First-principles data

Crystal  Symmetry  Method  Result
Ca2Au5Sn  No. 107  r2SCAN  N(EF) with SOC 0.39 per eV per atom
CaLa2Pt9  No. 166  r2SCAN  N(EF) with SOC 0.72 per eV per atom; E_coh with spin-orbit coupling 5.57 eV atom⁻¹
UNi2Sn  Fm-3m  r2SCAN  N(EF) with SOC 1.28 per eV per atom
Hf2MoAl3  No. 166  r2SCAN  N(EF) with SOC 0.62 per eV per atom
Sc2Ti3Sn4  No. 14  r2SCAN  N(EF) with SOC 0.51 per eV per atom
Ni2SbTe2  No. 194  r²SCAN+rVV10  N(EF) with SOC 0.41 per eV per atom
CaBi3Se6  P21/m  r²SCAN+rVV10  N(EF) with SOC 0.38 per eV per atom
Sc4AgAu3  No. 166  r2SCAN  N(EF) with SOC 0.61 per eV per atom
V3W2Cr4  No. 164  r2SCAN  N(EF) with SOC 0.49 per eV per atom; E_coh with spin-orbit coupling 4.74 eV atom⁻¹
Pt15CuZn4  No. 123  r2SCAN  N(EF) with SOC 0.85 per eV per atom; E_coh with spin-orbit coupling 4.64 eV atom⁻¹
ThCo2Ge2  No. 139  r2SCAN  N(EF) with SOC 0.51 per eV per atom
Hf3Co4Ge2Si2  Immm  r2SCAN  N(EF) with SOC 0.41 per eV per atom